Crystal	Space group	Theory	⟨V_Bader⟩(Y) [Å³]	⟨V_Bader⟩(Rh) [Å³]	⟨V_Bader⟩(Zn) [Å³]
YRh3Zn2	P6/mmm	DFT-r2SCAN	15.8	19.4	12.6